Calculated properties

crystal, space group, method, result
YAl7N8, Cm, r2SCAN, volume of the conventional unit cell (Z = 2) 361.0 Å³
GaAlO3, #148, r2SCAN, volume of the conventional unit cell (hexagonal axes) 271.8 Å³; number of formula units Z 6; volume per atom 9.060 Å³
kotoite (magnesium orthoborate), -, r²SCAN+D4, volume of the conventional unit cell 202.4 Å³; number of atoms in the cell 22
Cs5Rb10Cu15SbO4(AsO4)9, #8, r2SCAN, volume of the conventional unit cell (Z = 2) 2934 Å³
TaAl2, Fm-3m, AM05, volume of the conventional unit cell 236.9 Å³; number of formula units Z 4
Sr9Sn3O2, #164, r2SCAN, volume of the conventional unit cell 427.7 Å³; number of formula units Z 1
NdCo2Ga3, #63, r2SCAN, volume of the conventional unit cell (24 atoms) 394.1 Å³; volume per atom 16.42 Å³
CrTh2N3, #71, r2SCAN, volume of the conventional unit cell 175.7 Å³; number of atoms in the cell 12; volume per atom 14.64 Å³
La2Y2CBi2, I4/mmm, r²SCAN+rVV10, volume of the conventional unit cell (14 atoms) 397.0 Å³; volume per atom 28.36 Å³
TiCo2PtSi4, #6, SevenNet-0 (machine-learned potential), volume of the conventional unit cell 109.2 Å³; number of formula units Z 1
Sr4CaO5, R-3m, HSE06, volume of the conventional unit cell (hexagonal axes) 492.9 Å³; number of formula units Z 3
beryllium telluride, #216, r2SCAN, volume of the conventional unit cell 181.2 Å³; number of formula units Z 4